Simulation summary

cubic ZrC(100) on top of tetragonal Cu₂ZnSiTe₄(001) was studied in r2SCAN+rVV10 with HSE06 band edges (remark: this method failed a lab check: a barrier's change between two metals on one substrate), where its n-type SBH equals 0.63 eV and its p-type SBH equals 0.25 eV.

Interstitial Re in LiBa2ReN4 (P21/m) was studied in r2SCAN with HSE06 band edges, where its unpaired electron count at charge +4 equals 1, its unpaired electron count at charge +3 equals 2, its unpaired electron count at charge +2 equals 1 and its unpaired electron count at charge 0 equals 1.

Within PBEsol, Na2Ga2O2SSe (Pm) (+2% biaxial strain in the (001) plane, other dimensions held) (remark: without LO-TO splitting) is found to have a maximum zone-center phonon frequency (no LO-TO splitting) of 671 cm-1.

Within r2SCAN+U, LaMoO₄ (Cmcm) is found to have a C44 of 50.5 GPa, a C55 of 66.3 GPa and a C66 of 15.6 GPa.

Within OFR2, Pb₂FeTaO₆ (P4/mmm) ((110) in-plane biaxial strain of -2.4%) (remark: not the ground state) is found to have a total magnetic moment per atom of 0.39 μB per atom.

TaV₂Mo₈ (C2/m) was studied in r2SCAN, where its size of the V NMR quadrupolar coupling C_Q equals 0.351 MHz and its highest NQR transition frequency for V equals 0.071 MHz.

Within Meep, on r2SCAN, Mn2Pd4GaSb (P4/mmm) is found to have an image contrast of the mask's dense lines of 96.0 % and a mask ΔBF between two pitches of 6.3 nm.

Within HSE06, GeSi₂O₆ (C2/c) is found to have a calculated band gap of 6.63 eV.

Lanthanum substituting for praseodymium (La(Pr)) in Pr₂(HPO₃)₃·H₂O (P2₁/c) (4e (0.32, 0.08, 0.27), μ_i from equilibrium with the host's decomposition phases) was studied in r2SCAN with HSE06 band edges (remark: further charges may be stable), where its E_form at the VBM (q = 0) equals 0.02 eV.

Within optB88-vdW, TiPtZnIn (F-43m) is found to have a cell volume per atom of 16.9 Å³ per atom.

Tl₂O (R-3m) was studied in r2SCAN+rVV10, where its pressure coefficient of the highest-frequency mode equals 5.4 cm-1/GPa, its mode gamma of the highest-energy phonon equals 0.37, its minimum mode Grüneisen parameter for frequencies at or above 50 cm-1 equals -0.76 and its bulk modulus B equals 28 GPa.

Within r2SCAN+U+rVV10, Mn(H₂SO₄)₂(HSO₄)₂ (P2₁/c) is found to have a V_zz at the Mn nucleus of -1.42 ×10²¹ V/m², a Mn quadrupolar asymmetry parameter η_Q of 0.62, a size of the Mn NMR quadrupolar coupling C_Q of 11.3 MHz and a highest NQR transition frequency for Mn of 3.19 MHz.